Computed values

cubic KSrFeAmO₆ (space group F4̄3m, cubic) by r2SCAN+U => field gradient Vzz (K) 0.23 ×10²¹ V/m², field gradient's asymmetry (K) 0.00, quadrupole coupling size (K) 0.335 MHz, highest NQR line (K) 0.168 MHz, field gradient Vzz (Sr) 0.58 ×10²¹ V/m², field gradient's asymmetry (Sr) 0.00
trigonal HgP₂ (space group P3̄m1, trigonal), (0001) face by r2SCAN+rVV10 => surface energy 0.21 J/m2
orthorhombic Ni₅Pd (space group Pmmn, orthorhombic) by DFT (r2SCAN) => bulk modulus 208 GPa
tetragonal BaIrAgIn₂ (space group P4/mmm, tetragonal) by DFT (r2SCAN) => states at the Fermi level 0.34 per eV per atom
amorphous Zr2Al2O7, interstitial N, mean over sites, Fermi level at the valence band's top, against N2 molecules by DFT (r2SCAN) (remark: the same calculation in HSE06 failed its lab check; a learned potential made the glass) => formation energy (charge +1) 2.08 eV, formation energy (charge 0) 3.52 eV, formation energy (charge -1) 5.20 eV, formation energy (charge -2) 7.73 eV, formation energy (charge -3) 9.74 eV
hexagonal YGa₂(0001)/chalcopyrite CuBS₂(103) junction by r2SCAN+rVV10 (remark: this method failed a lab check: work of separation) => work of separation 2.16 J/m²
β-LAH by r2SCAN+rVV10 => mean Bader charge (Li) 0.91 e, mean Bader charge (Al) 2.32 e, mean Bader charge (H) -0.81 e
rhombohedral Sr₂LaIrO₆ (space group R3̄, rhombohedral), at 300 K by DFT (r2SCAN) => frequency below which heat is carried in 100 nm grains (50%) 69 cm-1, frequency below which heat is carried in 100 nm grains (90%) 316 cm-1
tetragonal MgHf₂Ag (space group P4mm, tetragonal) by DFT (r2SCAN) => states at the Fermi level 0.31 per eV per atom
tetragonal Ta₂Ni(101)/trigonal Mg₃Nb₆O₁₁(101̄0) junction by r2SCAN+rVV10 => shortest distance across 1.90 Å, interface dipole 0.66 eV
triclinic K₂Au₂SnS₄ (space group P1̄, triclinic) by r2SCAN+rVV10 shifted to the HSE06 gap => refractive index at long wavelengths 2.26, electronic permittivity 5.09, refractive index at 589 nm 2.38, birefringence at long wavelengths 0.146, birefringence at 589 nm 0.153, Abbe number 13
Cs2SrThO4 (space group P2/m) by DFT (r2SCAN) => mean electron mass 0.56 m_e
a-ErTaO₄/monolayer WS₂ by r2SCAN with hybrid band edges (remark: a learned potential made the glass; this method failed its lab check; 4f levels left out) => electron barrier 1.552 eV, hole barrier 2.058 eV
β-AlIn0.25Ga0.75O3/β-Al0.25Ga1.75O3 on β-Ga2O3(010) by a dielectric-dependent hybrid+SOC (remark: this method failed a lab check: barrier for holes) => hole barrier from the first layer into the second -0.132 eV
rhombohedral Cs₂Co₃CrF₁₂ (space group R3̄m, rhombohedral) by r2SCAN+U => volume 15.5 Å³/atom
Ba4TiRu3O12 (space group R-3m) by r2SCAN+SOC => magnetic anisotropy constant -6.80 MJ/m³, magnetic anisotropy energy -5.7 meV per magnetic atom
Rb4PbMg3F12 (space group Im-3m) by DFT (r2SCAN) => field gradient's asymmetry (Mg) 0.00, quadrupole coupling size (Mg) 12.1 MHz, highest NQR line (Mg) 3.63 MHz
monoclinic Ba₂Ca(PO₄)₂ (space group C2/m, monoclinic), free holes by r2SCAN+SOC (remark: The holes are so heavy that they may hop rather than move in bands, which the calculation assumes) => highest power factor over relaxation time (300 K) 10 ×10¹⁰ W/(m K² s), highest power factor over relaxation time (600 K) 13 ×10¹⁰ W/(m K² s), highest power factor over relaxation time (900 K) 14 ×10¹⁰ W/(m K² s)
rhombohedral Ag₂Cr₃TaS₈ (space group R3̄m, rhombohedral) by DFT (r2SCAN) => net moment 0.00 μB/atom
monoclinic Ca₂Sn₃O₈ (space group C2/m, monoclinic) by DFT (r2SCAN) => electron Frohlich coupling 1.57, electron polaron binding 110 meV, electron polaron mass 0.50 m_e, hole Frohlich coupling 6.98, mean longitudinal polar phonon 69 meV
HfP2O6 (space group P21) by r2SCAN, of the electrons alone, at long wavelengths => birefringence 0.088, refractive index 1.732
orthorhombic BaCuCrS₃ (space group Cmcm, orthorhombic) by DFT (r2SCAN) => energy above hull 21 meV/atom, cohesive energy 4.36 eV/atom, density 4.82 g/cm³
monoclinic ordered CeBr₀.₅Cl₂.₅ (space group Pm, monoclinic) by r2SCAN+U => magnetisation 0.11 T
monoclinic RbTl₂MoF₆ (space group P2₁/c, monoclinic) by r2SCAN+U => effective density of valence states at 300 K 1.4e+21 per cm³, distance to the next valence band of its spin 0.00 eV, distance to the valence top of the other spin 1.79 eV
rhombohedral GST-124 (space group R3m, rhombohedral), electron carriers by HSE06+SOC => highest power factor over relaxation time (300 K) 15 ×10¹⁰ W/(m K² s), highest power factor over relaxation time (600 K) 31 ×10¹⁰ W/(m K² s), highest power factor over relaxation time (900 K) 41 ×10¹⁰ W/(m K² s)
rhombohedral CaBi₂O₄ (space group R3m, rhombohedral) by DFT (r2SCAN) => hole mass (in the ab plane) 1.9 m_e, hole mass (along c) 6.8 m_e
orthorhombic LuSc₂InN₄ (space group Pmmm, orthorhombic) by DFT (r2SCAN) => calculated smallest direct gap 0.975 eV
tetragonal CaGa₂SnAs₄ (space group I4̄2m, tetragonal) by r2SCAN+rVV10 => density 4.62 g/cm³, energy above competing phases 180 meV/atom, cohesive energy 3.40 eV/atom
tetragonal MgInGaSe₄ (space group I4̄, tetragonal) by r2SCAN+rVV10 => energy of formation -0.92 eV/atom
orthorhombic Y₆SbS₄ (space group Cmcm, orthorhombic) by DFT (r2SCAN) => volume 23.3 Å³/atom
tetragonal CsKNa₂Mg₄P₄ (space group I4mm, tetragonal) by DFT-PBEsol => volume 24.8 Å³/atom
orthorhombic Ca₂ZnO₃ (space group Cmc2₁, orthorhombic), at 300 K by DFT (r2SCAN) => frequency below which heat is carried (50%) 74 cm-1, frequency below which heat is carried (90%) 185 cm-1